Within GGA-PBEsol, the (100) surface of AuTlS2 (P4/mbm) (3.7 Å film) is found to have an E<sub>vac</sub> − E<sub>CBM</sub> of 4.76 eV.

amorphous Ge50Te33Se17 was studied in r2SCAN+rVV10 (remark: a learned potential made the glass), where its constant-volume specific heat (harmonic approximation, 500 K) equals 0.268 J g⁻¹ K⁻¹ and its constant-volume specific heat (harmonic approximation, 600 K) equals 0.269 J g⁻¹ K⁻¹.

Within r2SCAN+rVV10, Pnma LaScO3(111) on I41/amd Mo2N(101), which rearranged (remark: an idealized interface; this method failed its lab check) is found to have a clamped-ion inverse interface capacitance of -0.3 m²/F and an interface contribution to EOT (frozen ions) of -0.1 Å.

Within HSE, the (11-20) surface of SrAuP (P-6m2) (8.5 Å film) (remark: doubtful: it includes the strain energy of another functional's geometry) is found to have a surface energy per unit area of 0.78 J m⁻².

Ca1 Ga1 Ir1 O6 (P-31c) (temp. 600 K) was studied in r²SCAN, where its phonon thermal conductivity equals 2.2 W/(m K), its isotopically pure κ<sub>ph</sub> equals 2.2 W/(m K), its polycrystalline lattice thermal conductivity (100 nm grain size) equals 1.9 W/(m K), its lattice thermal diffusivity equals 0.73 mm²/s, its isochoric heat capacity per unit volume equals 3.07 MJ/(m³ K) and its anharmonic linewidth/frequency (heat-capacity-weighted, %) equals 7.2.

Within r²SCAN, Al4 Cu1 Na2 Pt1 Si2(001) surface (I4/mmm) is found to have a work function of 2.16 eV.

Ba1 F6 Pb1 (R-3) was studied in GGA-PBEsol, where its E<sub>form</sub> equals -2.71 eV/atom.

Within r2SCAN+rVV10 with HSE06 band edges, the body-centered tetragonal In (101)/cubic BAs (111)A interface, fit 2 (remark: this method failed a lab check: a barrier's change between two metals on one substrate) is found to have a Schottky barrier Φ<sub>n</sub> of 1.42 eV and a Schottky barrier Φ<sub>p</sub> of 0.337 eV.

Within r2SCAN with HSE06 band edges, Ho on Ca's site in NaCa2Si3O8(OH) (P-1) (site 2i at 0.36 0.42 0.15) (remark: further charges may be stable; 4f levels left out) is found to have a (1−/1+) transition level above the valence band of 6.17 eV and a (1−/1+) transition level below the conduction band of 0.59 eV.

The (010) surface of ZrPd6Au5 (Cmmm) was studied in r²SCAN, where its surface energy per unit area equals 1.26 J m⁻².

Within r2SCAN+rVV10, LiHBrCl (Cm) is found to have an exfoliation energy without layer relaxation of 42.0 meV Å⁻², an interlayer d-spacing of the bulk of 6.06 Å and a minimum interlayer atom–atom distance of 2.23 Å.

Within r²SCAN, As1 Ni5 Sc1 (P4/mmm) is found to have a second-order elastic constant C<sub>11</sub> of 236 GPa, a second-order elastic constant C<sub>12</sub> of 135 GPa, a second-order elastic constant C<sub>13</sub> of 127 GPa, a second-order elastic constant C<sub>33</sub> of 244 GPa, a second-order elastic constant C<sub>44</sub> of 77.3 GPa and a second-order elastic constant C<sub>66</sub> of 80.0 GPa.

Within r²SCAN, As1 Ni3 (Cmcm) is found to have a plasma frequency of 3.54 eV, a root mean square (RMS) electron velocity on the Fermi surface of 2.91 ×10⁵ m/s, a ρ<sub>0λ</sub> product of 12.5 ×10⁻¹⁶ Ω m², an ω<sub>p</sub>,min of 3.06 eV, a maximum Drude plasma frequency of 4.20 eV and a figure of merit ρλ along the optimal transport axis of 8.69 ×10⁻¹⁶ Ω m².

Ag1 Br6 V2 (P-31m) was studied in r2SCAN+U+rVV10, where its μ_0M_s equals 0.25 T and its electron spin polarisation at ε<sub>F</sub> equals 100 %.

Within r²SCAN, Nb1 Ru1 Zr2 (P4/mmm) is found to have an EFG V<sub>zz</sub> (Zr) of 0.29 ×10²¹ V/m², a Zr-site field-gradient asymmetry parameter of 0.00, a size of the Zr NMR quadrupolar coupling C<sub>Q</sub> of 1.22 MHz, a highest pure quadrupole resonance frequency of zirconium of 0.365 MHz, an EFG V<sub>zz</sub> (Nb) of 3.09 ×10²¹ V/m² and a Nb-site field-gradient asymmetry parameter of 0.00.

Within r²SCAN, Dy4Ni13C4 (Cmmm) is found to have an Im ε<sub>inter</sub> at ħω = 0.5 eV of 74, an Im ε<sub>inter</sub> at ħω = 0.75 eV of 48, an Im ε<sub>inter</sub> at ħω = 1 eV of 34, an Im ε<sub>inter</sub> at ħω = 1.25 eV of 27, an Im ε<sub>inter</sub> at ħω = 1.5 eV of 23 and an Im ε<sub>inter</sub> at ħω = 2 eV of 19.